Computed values

[r2SCAN+rVV10] NpSc3Te8Tl4 (R-3m): mean Bader basin volume (Tl) = 31.5 Å³, mean Bader basin volume (Sc) = 12.3 Å³, mean Bader basin volume (Np) = 23.2 Å³, mean Bader basin volume (Te) = 41.3 Å³
[DFT-r2SCAN] LaMgPt2 (R-3m): mean Bader basin volume (La) = 21.4 Å³, mean Bader basin volume (Mg) = 6.1 Å³, mean Bader basin volume (Pt) = 29.4 Å³
[r2SCAN+rVV10] Br8Nb4S9 (I4mm): mean Bader basin volume (Nb) = 12.0 Å³, mean Bader basin volume (S) = 24.7 Å³, mean Bader basin volume (Br) = 36.8 Å³
[DFT-r2SCAN] Ga4PtRuSc2 (Amm2): mean Bader basin volume (Sc) = 11.4 Å³, mean Bader basin volume (Ru) = 21.7 Å³, mean Bader basin volume (Pt) = 24.1 Å³, mean Bader basin volume (Ga) = 16.4 Å³
[DFT-r2SCAN] CoCuGaV (F-43m): mean Bader basin volume (V) = 10.0 Å³, mean Bader basin volume (Co) = 13.3 Å³, mean Bader basin volume (Cu) = 12.1 Å³, mean Bader basin volume (Ga) = 12.8 Å³
[r2SCAN+U+rVV10] Cl8Fe2Pu (C2/m): mean Bader basin volume (Fe) = 12.7 Å³, mean Bader basin volume (Pu) = 18.7 Å³, mean Bader basin volume (Cl) = 31.3 Å³
[DFT-r2SCAN] Rh5VZn2 (I4/mmm): mean Bader basin volume (V) = 9.1 Å³, mean Bader basin volume (Rh) = 15.3 Å³, mean Bader basin volume (Zn) = 10.8 Å³
[r2SCAN+U+rVV10] Br6Mn2Tl (P-31m): mean Bader basin volume (Tl) = 26.6 Å³, mean Bader basin volume (Mn) = 12.2 Å³, mean Bader basin volume (Br) = 35.7 Å³
[DFT-r2SCAN] Mn2P3 (C2/m): mean Bader basin volume (Mn) = 9.6 Å³, mean Bader basin volume (P) = 16.2 Å³
[DFT-r2SCAN] N4NbSc2Zr (P2/m): mean Bader basin volume (Sc) = 8.7 Å³, mean Bader basin volume (Zr) = 10.9 Å³, mean Bader basin volume (Nb) = 11.6 Å³, mean Bader basin volume (N) = 12.6 Å³
[r2SCAN+U] Cr3MnNa3O8 (R-3m): mean Bader basin volume (Na) = 7.8 Å³, mean Bader basin volume (Mn) = 6.7 Å³, mean Bader basin volume (Cr) = 7.8 Å³, mean Bader basin volume (O) = 13.4 Å³
[DFT-r2SCAN] AgCu5La (Pnma): mean Bader basin volume (La) = 20.3 Å³, mean Bader basin volume (Cu) = 14.0 Å³, mean Bader basin volume (Ag) = 19.4 Å³